Task: estimate the PBEsol+DMFT at 600 K result for KCrO₂ (potassium chromite) in P6₃/mmc, No. 194.
Answer: relative spectral weight of the magnetic ions at the poorer edge of that gap 76 %

Q: What does PBEsol+DMFT at 600 K give for Ba2Mn3As2O2 in I4/mmm (double counting: following, kelvin: 600)?
A: The relative spectral weight of the magnetic ions at the poorer edge of that gap is 28 %.

Task: estimate the PBEsol+DMFT at 600 K result for Mn2Sb2O7 in Fd-3m.
Answer: relative spectral weight of the magnetic ions at the poorer edge of that gap 0.0 %

Task: estimate the PBEsol+DMFT at 600 K result for Ca₂FeO₃Cl in P4/nmm, No. 129.
Answer: relative spectral weight of the magnetic ions at the poorer edge of that gap 57 %

Q: What does PBEsol+DMFT at 600 K give for HgCr₂Se₄ (mercury chromium selenide) in P6₃mc, No. 186 (double counting: following, kelvin: 600)?
A: The relative spectral weight of the magnetic ions at the poorer edge of that gap is 34 %.

Q: What does PBEsol+DMFT at 600 K give for monoclinic bismuth manganese trioxide in C2/c, No. 15 (double counting: following, kelvin: 600)?
A: The relative spectral weight of the magnetic ions at the poorer edge of that gap is 67 %.

Task: estimate the PBEsol+DMFT at 600 K result for spinel cadmium selenochromite (double counting: following, kelvin: 600).
Answer: relative spectral weight of the magnetic ions at the poorer edge of that gap 34 %

Task: estimate the PBEsol+DMFT at 600 K result for Li2FeO3 in C2/m (double counting: following, kelvin: 600).
Answer: relative spectral weight of the magnetic ions at the poorer edge of that gap 46 %